DFT results

Pd3Ni3GeSi2 (space group P-6) by SevenNet-l3i5 (machine-learned potential) -> unit cell volume (Z = 1) 118.0 Å³, volume per atom 13.11 Å³
LiAl7O2N6 (space group P2/m) by r²SCAN -> volume of the conventional unit cell 331.5 Å³, number of atoms in the cell 32, volume per atom 10.36 Å³
K₂PdH₆ (space group Fm-3m, cubic) by LDA -> unit cell volume (Z = 4) 492.4 Å³
TaNbN2 (space group P321) by SevenNet-l3i5 (machine-learned potential) -> volume of the unit cell 140.5 Å³, number of formula units Z 3, volume per atom 11.71 Å³
KNaCa₂F₂Br₄ (space group Amm2, orthorhombic) by r²SCAN -> unit cell volume 547.1 Å³, number of formula units Z 2
Hg₄SSe₃ (space group Amm2, orthorhombic) by HSE -> unit-cell volume 459.2 Å³, number of formula units Z 2, volume per atom 28.70 Å³
Ba2MnTiO6 (space group R-3m) by r²SCAN -> volume of the conventional unit cell (hexagonal axes) 778.2 Å³, number of formula units Z 6
SrNb₂Se₄ (space group Pmn2₁, orthorhombic) by r2SCAN+rVV10 -> cell volume V 332.4 Å³, number of atoms in the cell 14
UNpN4 (space group R-3m) by r²SCAN -> unit cell volume (hexagonal axes) 216.7 Å³, number of formula units Z 3
FeOBr (space group Pmmn, orthorhombic) by r2SCAN+U+rVV10 -> cell volume 108.2 Å³, number of formula units Z 2
ordered K₁.₇₅Na₀.₂₅O (space group Imm2, orthorhombic) by r²SCAN -> volume of the unit cell 581.9 Å³, number of atoms in the cell 24
C₉H₁₆O₅Si₂ (space group C2/c, monoclinic) by r2SCAN+rVV10 -> cell volume V 1093 Å³, number of formula units Z 4